BaSrGe3 in C2/c, substitutional Sn on the Ge site (Sn_{Ge}) (site 2 of 3), substitution level 1/18 / rev-vdW-DF2 (remark: doubtful: it includes the strain energy of another functional's geometry) / substitutional energy 0.1 eV